Computed values

Crystal  Symmetry  Functional  Remark  Result
dolomite-type BaSnB2O6  -  r2SCAN+rVV10  -  total magnetic moment 0.00 μB per formula unit
MnRb2F5  P4/mmm  r2SCAN+U  -  net magnetisation per formula unit 0.00 μB
CuAu2Ti  P4mm  r2SCAN  another spin order may be lower  total spin moment per formula unit 1.03 μB
MoBi2O6  Cmce  r2SCAN  -  total spin moment 0.00 μB per formula unit
K2Ti5O11  C2/m  r2SCAN+U  -  magnetic moment 0.00 μB per formula unit
AuPbO2  P-1  vdW-DF3-opt2  -  total magnetic moment per formula unit 0.00 μB
Sn2Ba3  P4_32_12  r2SCAN+rVV10  -  net magnetic moment 0.00 μB/formula unit
NiFeSi  P6_3/mmc  r2SCAN  -  M_tot 0.00 μB per formula unit